First-principles data

ZrPtS3Se (Cm) was studied in r2SCAN+D3(BJ), where its volume of the unit cell (12 atoms) equals 257.4 Å³.
Within r²SCAN, LaIr2O6 (P-31m) is found to have a volume of the unit cell of 122.6 Å³ and a number of formula units Z of 1.